Computed values

* CaBa2BN3 (P4/mmm): r²SCAN total spin moment 0.00 μB per formula unit
* Mn2Pd8Ga intermetallic (C2/m): vdW-DF (remark: not the ground state) net magnetic moment 9.19 μB per formula unit
* protactinium platinum germanide PaPtGe (P6_3/mmc): r²SCAN net magnetic moment 0.00 μB per formula unit
* strontium hafnium titanium oxide Sr4HfTi3O12 (I4_1/a): HSE06 net magnetic moment 0.00 μB/formula unit
* manganese tantalum oxide MnTaO4 (P2/c): r²SCAN+U total magnetic moment 0.00 μB per formula unit
* CdHfS3 (R-3): r²SCAN+rVV10 magnetic moment 0.00 μB/formula unit
* Ca2TiO4 (I4/mmm): HSE06 total magnetic moment 0.00 μB per formula unit
* Ga4CdSb4Se (R3m): HSE06+D3 magnetic moment 0.00 μB/formula unit
* Sr3PtPb (Pnma): r²SCAN magnetic moment per formula unit 0.00 μB
* ScCo4Pd intermetallic (F-43m): r²SCAN magnetic moment per formula unit 6.70 μB
* yttrium zinc silicide YZnSi (P6_3/mmc): r²SCAN net moment per formula unit 0.00 μB
* C4H16Cl4FeN2 (P21/c): TM (remark: another spin order may be lower) total magnetic moment 4.00 μB per formula unit
* CoAlB2O6 (R-3): HSEsol magnetic moment 0.00 μB per formula unit
* Ti3OsIr intermetallic (I4mm): PBEsol net magnetisation per formula unit 0.00 Bohr magnetons
* potassium calcium osmium oxide K2Ca2OsO6 (C2/m): r²SCAN magnetic moment 0.00 μB per formula unit
* FePtPdNi intermetallic (Pmmm): LAK total magnetic moment 5.05 μB/formula unit
* Fe2KIO6 (R3): HISS total magnetic moment 0.00 μB per formula unit
* manganese boride MnB4 (P2_1/c): r²SCAN+D3 (remark: in its own antiferromagnetic order) magnetic moment per formula unit 0.00 μB
* TiPtZn2 intermetallic (Cmcm): r²SCAN total magnetic moment 0.00 μB per formula unit
* cubic perovskite FeCaO3: WC+SOC magnetic moment 3.35 μB/formula unit
* Sc4Mg3Co intermetallic (P4/mmm): r²SCAN (remark: the magnetic order is undecided) magnetic moment 0.94 μB per formula unit
* lithium magnesium tin sulfide Li6Mg2SnS6 (R-3): r²SCAN magnetic moment 0.00 μB/formula unit
* YBH4Br2 (Imm2): r²SCAN+rVV10 net magnetic moment 0.00 μB per formula unit
* scandium hafnium tungsten carbide ScHfW3C5 (Pmma): r²SCAN magnetic moment per formula unit 0.00 μB
* Pt2PdMn3 intermetallic (P3m1): HSE06 (remark: not the ground state) net magnetic moment 13.73 μB/formula unit
* TiHfLa3LiO9 (P-1): r²SCAN magnetic moment 0.00 μB per formula unit
* cesium vanadium selenide CsV3Se3 (P2_1/m): r²SCAN+D4 (remark: the magnetic order is undecided) net magnetisation per formula unit 2.3 Bohr magnetons
* Mo3VS7Te (P3m1): BEEF-vdW (remark: another spin order may be lower) total spin moment per formula unit 0.79 μB
* lanthanum aluminum boride La7Al4B36 (I4/mmm): r²SCAN total spin moment per formula unit 0.00 μB
* AlLiSiI8 (P2_13): r²SCAN total spin moment 0.00 μB per formula unit
* Cu3Ge2Nb2O12 (C2/m): r²SCAN+U net magnetic moment 0.00 μB per formula unit
* K2SrNp2O7 (I4/mmm): r²SCAN magnetic moment 0.00 μB per formula unit